| Crystal | Space group | Functional | Result |
|---|---|---|---|
| SmCu4Ag | F-43m | r2SCAN meta-GGA | cell volume (Z = 4) 363.6 Å³ |
| Pb2HfTiO6 | No. 160 | GGA-PBEsol | cell volume (hexagonal axes) 395.0 Å³; number of formula units Z 3; volume per atom 13.17 Å³ |
| ScOs2Si2 | No. 57 | r2SCAN meta-GGA | cell volume (Z = 4) 295.0 Å³ |
| AgCuCl6 | P312 | DFT-LDA | cell volume 156.8 Å³; number of formula units Z 1 |